Task: estimate the r2SCAN result for CrTiVTe4 (Cm).
Answer: phonon mean free path at 50% cumulative lattice thermal conductivity at 300 K (BTE, r2SCAN) 18.3 nm and four-phonon scattering rate of heat-carrying phonons normalized to their total rate at 300 K (Boltzmann equation, r2SCAN functional) 7.7 %

Task: estimate the r2SCAN result for In4 Mn1 S8 Sn1 (R3m).
Answer: largest phonon frequency in the Brillouin zone 332 1/cm, mean vibrational frequency 177 1/cm, TD derived from the average phonon frequency 340 K, largest gap in the vibrational density of states (VDOS) 17 1/cm, zero-point energy (ZPE) 32.9 meV atom⁻¹ and constant-volume specific heat capacity at 298 K 0.365 kJ/(kg K)

Q: What does r2SCAN give for Co8 Ir1 (I4/mmm)?
A: The L* value is 84.

Q: What does HSE06 give for K3GaO3 (P63/m)?
A: The E_f is -1.51 eV atom⁻¹.

Task: estimate the r2SCAN result for V12SnGe3 (Pmmm).
Answer: E_f -0.30 eV atom⁻¹

Task: estimate the r2SCAN result for Ca1 Ga2 Zn6 (P4/mmm).
Answer: partial DOS of Ca 3d states at EF per eV and Ca atom 0.26, partial DOS of Zn 3d states at EF per eV and Zn atom 0.008, partial DOS of Ga 4s states at EF per eV and Ga atom 0.061 and partial DOS of Ga 4p states at EF per eV and Ga atom 0.35

Task: estimate the r2SCAN+rVV10 with HSE06 band edges result for a P4/mbm Nb3Si2(111) contact to P3_121 Te(10-10) (remark: this method failed a lab check: a barrier's change between two metals on one substrate).
Answer: electron injection barrier 0.32 eV and hole injection barrier 0.09 eV

Task: estimate the r2SCAN+rVV10 result for the Fm-3m Ca(111)/P-31m Ta2N(0001) interface.
Answer: ideal work of separation 2.31 J m-2, shortest nearest-neighbor distance across the interface 2.21 Å and contact potential difference Φ(Ca) − Φ(Ta2N) -1.79 eV